Calculated properties

trigonal Te in P3121 | PBE+D3(BJ) | unit-cell volume (3 atoms) 98.25 Å³
cubic potassium hexafluorocobaltate(III) in Fm-3m, no. 225 | SevenNet-0 (machine-learned potential) | cell volume V (40 atoms) 671.8 Å³
BaAgCrTeO6 in F-43m | r2SCAN | volume of the unit cell 491.2 Å³ | number of formula units Z 4
tetragonal BaFr₂Cl₄ in I4/mmm, no. 139 | PET-MAD-S 1.6 (machine-learned potential) | unit cell volume 637.2 Å³ | number of formula units Z 2
tetragonal AlCuSiSe₄ in I-4, no. 82 | PBEsol | cell volume (Z = 2) 316.0 Å³
trigonal ZrHfN in P3m1, no. 156 | r2SCAN | volume of the conventional unit cell (Z = 1) 47.85 Å³
orthorhombic Ga₂AlZn₃Y₃La₃ in Imm2, no. 44 | r2SCAN | cell volume V 599.1 Å³ | number of atoms in the cell 24
tetragonal TiZrBa₂O₆ in P4/mmm, no. 123 | rigid-ion Morse (force field) | volume of the conventional unit cell 137.7 Å³ | number of atoms in the cell 10